Formula; Symmetry; System; Method; Remark; Result; observed
tetragonal InLa5Se8; I-4, No. 82; -; r²SCAN+rVV10; -; "La 5d PDOS per atom integrated over occupied states 1.8; La 4f PDOS per atom integrated over occupied states 0.2; occupied La 4f band center relative to the valence band maximum -2.18 eV; In 5s PDOS per atom integrated over occupied states 1.8; occupied In 5s band center relative to the valence band maximum -2.91 eV; In 5p PDOS per atom integrated over occupied states 1.1"; -
trigonal Ti9O2N4(11-23) surface; P-3c1, No. 165; -; r²SCAN; -; work function 3.95 eV; -
trigonal PtMnMgO6; P-31c, No. 163; -; HSE; -; computed E_g (one spin channel) 2.96 eV; -
W2Mo2SeTe7; Cm; +1% biaxial strain in the (100) plane; PBEsol+DMFT; -; "maximum PM-phase persistent d-shell moment 0.031 μ_B; maximum equal-time d-shell moment 1.784 μ_B"; -
hexagonal Ca5SrBa5; P-6m2, No. 187; -; r²SCAN; -; crystallographic density D_x 2.54 g cm⁻³; -
face-centered cubic Pd (100) contact on tetragonal Ba3SiO5 (001); -; -; r²SCAN+rVV10 with HSE06 band edges; this method failed a lab check: a barrier's change between two metals on one substrate; "Schottky barrier height for electrons 3.32 eV; Schottky barrier height for holes 1.61 eV"; -
tetragonal Ni9Ti2Si; P4/mmm, No. 123; -; r²SCAN; -; ρλ figure of merit along the worst transport axis 109 ×10⁻¹⁶ Ω m²; -
tetragonal Al8Mn4Ho; I4/mmm, No. 139; -; r²SCAN; -; "modulus of rigidity 84.0 GPa; elastic modulus 196 GPa; Poisson ratio 0.16; crystallographic density D_x 4.99 g cm⁻³; bulk modulus 96.8 GPa; universal anisotropy factor A_U 0.10"; -
Rb6AlSb3; P21/m; electrons; HSE06 + SOC; -; "thermopower S with 1e+18 carriers/cm³ at 300 K -304 μV/K; thermopower S with 1e+19 carriers/cm³ at 300 K -130 μV/K; thermopower S with 1e+20 carriers/cm³ at 300 K -42 μV/K"; -
CaMgAu2; P4/mmm; (110) surface, 9.7 Å film; r²SCAN+SOC; -; work function 3.23 eV; -
monoclinic BiKP2S6; P21, No. 4; holes; r²SCAN + SOC; -; "thermopower S with 1e+18 carriers/cm³ at 900 K 760 μV/K; thermopower S with 1e+19 carriers/cm³ at 900 K 562 μV/K; thermopower S with 1e+20 carriers/cm³ at 900 K 364 μV/K; thermopower S with 1e+21 carriers/cm³ at 900 K 176 μV/K"; -
half-Heusler NiMnSb; F-43m, No. 216; -; HSEsol; -; Debye temp. 340 K; Debye temperature 312 K (bulk value, inelastic neutron scattering)
cubic AlFeRu2; Fm-3m, No. 225; -; r²SCAN; -; "stiffness coefficient c11 363 GPa; stiffness coefficient c12 166 GPa; stiffness coefficient c44 157 GPa"; -
brannerite-type V2MgO6; C2/m, No. 12; CB electrons; HSE06 + SOC; -; "highest power factor normalised by the relaxation time at 300 K 25 ×10¹⁰ W/(m K² s); highest power factor normalised by the relaxation time at 600 K 44 ×10¹⁰ W/(m K² s); highest power factor normalised by the relaxation time at 900 K 52 ×10¹⁰ W/(m K² s)"; -
MgSO4; Pnma; holes; r²SCAN + SOC; -; "highest power factor normalised by the relaxation time at 300 K 15 ×10¹⁰ W/(m K² s); highest power factor normalised by the relaxation time at 600 K 26 ×10¹⁰ W/(m K² s); highest power factor normalised by the relaxation time at 900 K 29 ×10¹⁰ W/(m K² s)"; -
Mg2Nb2O7; C2/m; electrons; r²SCAN + SOC; -; "thermopower S with 1e+18 carriers/cm³ at 900 K -754 μV/K; thermopower S with 1e+19 carriers/cm³ at 900 K -556 μV/K; thermopower S with 1e+20 carriers/cm³ at 900 K -359 μV/K; thermopower S with 1e+21 carriers/cm³ at 900 K -170 μV/K"; -
Ti2Ni3Si4; P-3m1; (11-20) surface, 3.8 Å film; HSE12s; -; computed electronic band gap 0.00 eV; -
rhombohedral Ni3TeO6; R-3, No. 148; -; r²SCAN+U; -; magnetic moment per atom 0.00 μB/atom; -
monoclinic KNbO8P2; P21/c, No. 14; -; r²SCAN; -; "O 2p PDOS per atom integrated over occupied states 5.0; occupied O 2p band center relative to the valence band maximum -2.44 eV"; -
tetragonal Ga5IrTi; P4/mmm, No. 123; -; r²SCAN; -; "average QTAIM atomic volume of Ti 11.3 Å³; average QTAIM atomic volume of Ir 21.8 Å³; average QTAIM atomic volume of Ga 16.0 Å³"; -
Sr2H3I; P-3m1; -; r²SCAN; -; "phonon free energy F_ph(50 K) 82 meV per atom; phonon free energy F_ph(100 K) 78 meV per atom; phonon free energy F_ph(200 K) 62 meV per atom; phonon free energy F_ph(298 K) 40 meV per atom; phonon free energy F_ph(600 K) -61 meV per atom; phonon free energy F_ph(1000 K) -247 meV per atom"; -
monoclinic Li2HPO3·H2O; P21/c, No. 14; calcium dopant on a lithium site (Ca_Li), 4e site (0.19, 0.68, 0.61), in equilibrium with the decomposition products of the host; r²SCAN+rVV10 with HSE06 band edges; -; "defect formation energy ΔH_D,q (q = +1, E_F = E_V) -2.16 eV; defect formation energy ΔH_D,q (q = 0, E_F = E_V) 4.25 eV; defect formation energy ΔH_D,q (q = -1, E_F = E_V) 8.87 eV"; -
tetragonal Bi2Sn2Hg; P4/mbm, No. 127; -; r²SCAN+rVV10; -; "width of the hyperbolic region 0.00 eV; interband ε_2 averaged over 800–2500 nm 52"; -
BaBOF3; P21/c; at 600 K; r²SCAN; -; "median speed of the phonons responsible for heat conduction along the hardest heat-flow direction 1.8 km/s; median lifetime of heat-carrying phonons along the direction of lowest thermal conductivity 2.4 ps"; -
Fm-3m Pt(111) on Fm-3m Cs2ZrCl6(111); -; -; r²SCAN+rVV10; -; "shortest interatomic distance across the interface 3.09 angstrom; interface dipole potential 1.18 eV"; -
Li3VO4·6H2O; R3; holes; r²SCAN + SOC; The holes are so heavy that they may hop rather than move in bands, which the calculation assumes; "thermopower S with 1e+18 carriers/cm³ at 900 K 881 μV/K; thermopower S with 1e+19 carriers/cm³ at 900 K 683 μV/K; thermopower S with 1e+20 carriers/cm³ at 900 K 484 μV/K; thermopower S with 1e+21 carriers/cm³ at 900 K 284 μV/K"; -
triclinic Sr2B2S5; P1, No. 1; -; r²SCAN and r²SCAN+rVV10; -; "refractive index with the optical electric field at polar angle 59° from the z-axis and azimuthal angle −25° from the x-axis 1.799; refractive index with the optical electric field at polar angle 88° from the z-axis and azimuthal angle 66° from the x-axis 2.020; refractive index with the optical electric field at polar angle 31° from the z-axis and azimuthal angle 160° from the x-axis 2.123"; -
hexagonal NiCo; P-6m2, No. 187; -; r²SCAN; -; "electric field gradient V_zz at Co 2.44 ×10²¹ V/m²; asymmetry parameter η of the Co EFG tensor 0.00; magnitude of the Co quadrupole coupling constant 24.7 MHz; highest ν_NQR(Co) 5.30 MHz; electric field gradient V_zz at Ni 0.81 ×10²¹ V/m²; asymmetry parameter η of the Ni EFG tensor 0.00"; -
tetragonal HfSiO4; I41/amd, No. 141; -; WC; -; computed electronic band gap 5.30 eV; HfSiO4 (amorphous): band gap 6.0 eV
Ti2VO4; Fdd2; -; r²SCAN+U and HSE06; -; static dielectric constant ε_0 16.2; -
rhombohedral Pd8Rh9Mn4Mg12Sr2(0001) surface; R3m, No. 160; -; r²SCAN+rVV10; -; surface formation energy 1.07 J m-2; -
monoclinic Pt5Rh5Ru2; C2/m, No. 12; -; r²SCAN; -; "avg. Bader charge (Ru) 0.43 e; avg. Bader charge (Rh) 0.10 e; avg. Bader charge (Pt) -0.27 e"; -